formula	space group	system	method	result
Ba6YCu3O11	Cm	-	DFT-r2SCAN	average Bader charge of Ba 1.53 e; average Bader charge of Y 2.14 e; average Bader charge of Cu 0.97 e; average Bader charge of O -1.29 e
wurtzite gallium(III) arsenide	-	electron transport	HSE06+SOC	maximum power factor per unit relaxation time (PF/τ) for Seebeck magnitudes ≥ 100 μV/K at 300 K 3.4 ×10¹⁰ W/(m K² s); maximum power factor per unit relaxation time (PF/τ) for Seebeck magnitudes ≥ 100 μV/K at 600 K 61 ×10¹⁰ W/(m K² s)
Zr2Pt2GaSb	I-42d	temp. 300 K	DFT-r2SCAN	wavenumber below which vibrational modes carry 50% of the heat current 56 cm⁻¹; wavenumber below which vibrational modes carry 90% of the heat current 116 cm⁻¹
wakefieldite (yttrium vanadate)	-	H interstitial (H_i)	DD-RSH-CAM	photoluminescence linewidth at 300 K for recombination of a valence-band hole with the defect in charge state 0 0.84 eV
Ga8P3As5	P2	neutral native As interstitial (As_i), cell size N_atoms = 32	GW (G₀W₀@r²SCAN)	computed max. energy gap near EF 0.564 eV; computed gap between the highest occupied and lowest unoccupied levels 0.367 eV
MnV3S6	P6322	-	DFT-r2SCAN	G-modulus 50.5 GPa; Young's modulus E 118 GPa; Poisson's ratio σ 0.17; ρ 3.92 g/cm³; B 57.6 GPa; universal anisotropic index 0.43
Sr2CaUAs4	P2/m	-	r²SCAN+rVV10	formation energy from the elements -1.22 eV atom⁻¹
O3-NaRhO2	R-3m	F on O's site	r²SCAN with HSE06 band edges	zero-phonon line (ZPL) for hole capture at q = 0 1.80 eV; reorganisation energy λ for hole capture by a centre of charge 0 0.43 eV; mean energy of the phonons coupled to hole capture by a centre of charge 0 45 meV; lower-bound Huang-Rhys factor for capture of a hole by the defect with charge 0 9.4; classical hole capture barrier from the configuration coordinate diagram (initial charge 0) 1.11 eV; luminescence peak if a centre of charge 0 captures a hole radiatively 1.37 eV